First-principles data

crystal  symmetry  functional  net spin moment [μB per atom]
GaAuSiO5  Cm  DFT-r2SCAN  0.00
AgMg3Y2  Pmm2  DFT-r2SCAN  0.07
TiMnO4  Cmmm  r2SCANh  0.00
Ti3AsSe3  P6_3/m  DFT-r2SCAN  0.13